Computed values

At the r²SCAN level, the (011) surface of double perovskite Sr2InIrO6 (outermost layer half a layer of In, subsurface O, from the bulk band edges) shows a surface ionization potential (IP) of 4.54 eV.
According to r²SCAN, the (001) surface of SrLa2Ta2N6 (I4/mmm) has a surface ionization potential (IP) of 3.11 eV.
At the HSE06 level, the (001) surface of Ba5Sb3F (I4/mcm) (outermost layer half a layer of SbF, subsurface 2 Ba, from the bulk band edges) shows a surface ionization potential (IP) of 3.77 eV.
At the r2SCAN+rVV10 level, the (11-20) surface of Zn5Te4S (P3m1) shows a surface ionization potential (IP) of 5.51 eV.
At the HSE06 level, the (110) surface of Ba3SrS4 (P4/mmm) (outermost layer Ba3SrS4, subsurface Ba3SrS4, from the bulk band edges) shows a surface ionization potential (IP) of 4.99 eV.
At the HSE06 level, the (001) surface of CuCd2(PO4)2 (P-1) (outermost layer O, subsurface O and Cd, from the bulk band edges) shows a surface ionization potential (IP) of 7.66 eV.
At the r²SCAN level, the (20-1) surface of La4Al2O9 (P2_1/c) (outermost layer AlO2, subsurface La4O5, from the bulk band edges) shows a surface ionization potential (IP) of 5.32 eV.
According to r²SCAN, the (11-1) surface of TbCuSeS (P2_1/c) (remark: 4f levels left out) has a surface ionization potential (IP) of 5.24 eV.
At the HSE06 level, the (110) surface of Rb2HgSnTe4 (I-42m) (outermost layer half a layer of Rb, subsurface Te, from the bulk band edges) shows a surface ionization potential (IP) of 3.66 eV.
According to HSE06, the (1-10) surface of CoC8O4F4·4H2O (P-1) (outermost layer half a layer of O, subsurface H, from the bulk band edges) has a surface ionization potential (IP) of 6.65 eV.
According to r²SCAN, the (110) surface of Sn5S6 (C2/m) (11.8 Å thin film) (remark: doubtful: the cells may differ in a second way, such as a distortion that only some of them made, so their differences needn't come from the stated change) has a surface ionization potential (IP) of 5.29 eV.
At the HSE06 level, the (001) surface of Al3O3N (Pnma) (outermost layer half a layer of Al2O4, subsurface Al, from the bulk band edges) shows a surface ionization potential (IP) of 8.87 eV.
According to HSE06, the (001) surface of RbCON4H (P-1) (outermost layer O, subsurface C, from the bulk band edges) has a surface ionization potential (IP) of 6.12 eV.
At the r²SCAN level, the (100) surface of LiBiS2 (Fd-3m) shows a surface ionization potential (IP) of 5.07 eV.
At the HSE06 level, the (110) surface of Ca2Bi2O7 (Imma) (outermost layer half a layer of O, subsurface O and 2 O, from the bulk band edges) shows a surface ionization potential (IP) of 7.96 eV.
At the HSE06 level, the (100) surface of cubic iron disulfide (outermost layer S, subsurface Fe, from the bulk band edges) shows a surface ionization potential (IP) of 6.26 eV.